Computed values

SrThAs2 (strontium thorium arsenide) (R-3m, #166) by r2SCAN → cell volume (hexagonal axes, 12 atoms) 356.0 Å³
HfSnO4 (hafnium tin oxide) (R-3m, #166) by PBEsol → cell volume (hexagonal axes) 194.1 Å³, number of atoms in the cell 18
Li2PdO3 (lithium palladium oxide) (C2/m, #12) by SevenNet-0 (machine-learned potential) → cell volume (24 atoms) 227.4 Å³, volume per atom 9.476 Å³
lanthanum fluoride (LaF3) (P6_3/mmc, #194) by HSE06 → cell volume (8 atoms) 110.3 Å³
In2Rb2SeS3 (Pm, #6) by r2SCAN → cell volume 210.3 Å³, number of atoms in the cell 8
Co5Pt6 (Immm) by PBEsol → cell volume 299.4 Å³, number of formula units Z 2
AgCuLa2Cd2P4 (Cm, #8) by r2SCAN+rVV10 → cell volume 433.3 Å³, number of atoms in the cell 20
BaVN2 (barium vanadium nitride) (P4/nmm, #129) by r2SCAN+rVV10 → cell volume (Z = 2) 119.7 Å³
Al5GaN6 (aluminum gallium nitride) (P3m1, #156) by LDA → cell volume 125.8 Å³, number of atoms in the cell 12
Cd2Ge2S3Te (Pmmm, #47) by r2SCAN → cell volume 176.3 Å³, number of atoms in the cell 8, volume per atom 22.04 Å³
CdBeGe2P4 (I-4, #82) by r2SCAN → cell volume 318.1 Å³, number of formula units Z 2
Ba2Cu3O5 (barium copper oxide) (Cmmm, #65) by HISS → cell volume 295.6 Å³, number of atoms in the cell 20, volume per atom 14.78 Å³
NiCr5S8 (nickel chromium sulfide) (P-1, #2) by r2SCAN → cell volume (Z = 1) 233.5 Å³
Ti-V-Ru compound TiV2Ru2 (I4/mmm, #139) by r2SCAN → cell volume (10 atoms) 137.2 Å³
CaCu5-type LaCo5 (P6/mmm) by r2SCAN → cell volume 87.84 Å³, number of formula units Z 1
ErZnF5 (erbium zinc fluoride) (Immm, #71) by PBEsol → cell volume 319.2 Å³, number of atoms in the cell 28
thorium dicarbide (ThC2) (C2/c, #15) by r2SCAN+rVV10 → cell volume (Z = 8) 371.5 Å³
CaHf3N (calcium hafnium nitride) (R-3m, #166) by PBEsol → cell volume (hexagonal axes, 15 atoms) 280.4 Å³
Pr-Zn compound PrZn11 (I4_1/amd, #141) by r2SCAN → cell volume (48 atoms) 748.3 Å³, volume per atom 15.59 Å³
Pd5NiTe6 (palladium nickel telluride) (P-3m1, #164) by PET-OMat-S (machine-learned potential) → cell volume 257.3 Å³, number of atoms in the cell 12
Fe-Ni compound Fe2Ni (I4/mmm, #139) by r2SCAN → cell volume 68.70 Å³, number of atoms in the cell 6, volume per atom 11.45 Å³
HfGe2Si3N8 (Cc, #9) by PET-MAD-S 1.6 (machine-learned potential) → cell volume 673.1 Å³, number of atoms in the cell 56
Mg3K2SiP4 (C222, #21) by HSE06 → cell volume 489.4 Å³, number of atoms in the cell 20
VPdSi (vanadium palladium silicide) (Pnma, #62) by PBEsol → cell volume (12 atoms) 164.0 Å³, volume per atom 13.67 Å³